Simulation summary

r²SCAN run on Ca3MgAg2 in P4/mmm finished: unit-cell volume (6 atoms) = 162.5 Å³
r²SCAN run on Ni6CuAgGa4 in I4/mmm finished: conventional cell volume (24 atoms) = 289.6 Å³
HSE run on MoP2 in Pa-3 finished: unit cell volume (Z = 4) = 215.6 Å³
r2SCAN+rVV10 run on TmBiPo3 in R3m finished: volume of the unit cell (hexagonal axes) = 540.3 Å³, number of formula units Z = 3
PET-OMat-S (machine-learned potential) run on TaNbV2N4 in Pm finished: unit-cell volume (16 atoms) = 158.3 Å³, volume per atom = 9.893 Å³
PET-OMAD-S (machine-learned potential) run on AlBN2 in P3m1 finished: unit-cell volume = 32.88 Å³, number of formula units Z = 1
GGA-PBE run on CuAl2 in I4/mmm finished: unit-cell volume (6 atoms) = 88.59 Å³
GGA-PBEsol run on CuAlSiSe4 in I-4 finished: volume of the conventional unit cell = 307.9 Å³, number of formula units Z = 2, volume per atom = 21.99 Å³
HSE run on La3P2Se in Immm finished: unit cell volume = 332.4 Å³, number of atoms in the cell = 12
r²SCAN run on Sr2Pb in Pnma finished: cell volume = 469.4 Å³, number of formula units Z = 4
GGA-PBEsol run on Ir3Pd3Ge2Si in Amm2 finished: volume of the unit cell = 259.8 Å³, number of atoms in the cell = 18
HSE run on YTaN2O in Fmmm finished: unit cell volume (Z = 8) = 486.5 Å³, volume per atom = 12.16 Å³
GGA-PBEsol run on cubic BaF2 in Fm-3m finished: volume of the conventional unit cell (12 atoms) = 235.8 Å³
HSE run on Zr2Sn in P4/nmm finished: volume of the unit cell (6 atoms) = 136.8 Å³
PET-MAD-S 1.6 (machine-learned potential) run on ZrTiGe2Se2 in P4mm finished: cell volume V = 109.4 Å³, number of formula units Z = 1
r2SCAN+rVV10 run on C16H17IO3 in P-1 finished: unit cell volume = 715.6 Å³, number of formula units Z = 2
GGA-PBEsol run on SnGe5C2 in Cmm2 finished: volume of the conventional unit cell = 287.7 Å³, number of formula units Z = 2, volume per atom = 17.98 Å³
r²SCAN run on La2Ir2Zn in Immm finished: unit cell volume (Z = 2) = 220.3 Å³
r²SCAN run on Ti2SbP in P63/mmc finished: volume of the unit cell = 144.2 Å³, number of formula units Z = 2
r²SCAN run on Lu8Y7AlO16(O2)8 in Cm finished: volume of the unit cell (96 atoms) = 1175 Å³
r2SCAN+SOC run on TiNb2RuN4 in Pmm2 finished: unit-cell volume = 86.71 Å³, number of atoms in the cell = 8
GGA-PBE run on Mo in Im-3m finished: cell volume V = 31.52 Å³, number of atoms in the cell = 2
r2SCAN+rVV10 run on BaAgInBi2 in I-4m2 finished: unit cell volume = 313.1 Å³, number of formula units Z = 2, volume per atom = 31.31 Å³
r²SCAN run on YMgTl in P63mc finished: unit cell volume = 151.6 Å³, number of atoms in the cell = 6, volume per atom = 25.26 Å³
PBE+U run on MnS2O6 in P21/c finished: cell volume V (Z = 2) = 269.6 Å³
GGA-PBEsol run on L12 Ni3Pt in Pm-3m finished: volume of the conventional unit cell = 46.63 Å³, number of formula units Z = 1
GGA-PBEsol run on Sn2PbSi5 in P-42m finished: unit cell volume (Z = 1) = 204.3 Å³
rVV10 run on K3VSe4 in I-43m finished: cell volume (Z = 2) = 489.4 Å³
EAM (force field) run on Fe2CoPt in Cmcm finished: volume of the conventional unit cell (16 atoms) = 185.7 Å³
GGA-PBE run on Cs3Rh8Te8 in C2/m finished: unit cell volume = 1116 Å³, number of atoms in the cell = 38
SevenNet-l3i5 (machine-learned potential) run on PdAu4Ag in F-43m finished: unit-cell volume (Z = 4) = 458.5 Å³
r2SCAN+U run on Li5Fe3O2F10 in P1 finished: conventional cell volume = 204.4 Å³, number of atoms in the cell = 20, volume per atom = 10.22 Å³